Computed values

When Zr₄NbAl₃ (P4/mmm) is calculated with r2SCAN, the quadrupole coupling size (Nb) is 54.3 MHz and the highest NQR line (Nb) is 9.05 MHz.
When K₂HgF₅ (C2/c) is calculated with r2SCAN, the mean electron mass is 24.00 m_e.
We ran r²SCAN+rVV10 on Tl(NH₃)₂Br (C2/c) and found that its distance to the next valence band is 0.00 eV.
When Ba₂BiVO₆ (Cmc2₁) is calculated with r2SCAN, the electronic permittivity is 3.61, the ionic permittivity is 8.87, the refractive index is 1.90, the birefringence is 0.171, the reflectance below the gap is 0.096 and the electronic polarisability is 20.9 Å³ per formula unit.